| formula | symmetry | theory | result |
|---|---|---|---|
| monoclinic V3MgCu4KO13 | P2_1/m | r2SCAN+U | lowest zone-centre optical mode frequency -13 cm-1 |
| monoclinic Zn2CdMg2Te5 | C2 | r2SCAN+rVV10 | lowest zone-centre optical mode frequency 49 cm-1; highest Γ-point phonon frequency including LO–TO splitting 274 cm-1; polar coupling factor 1/ε(∞) − 1/ε(0) 0.0443 |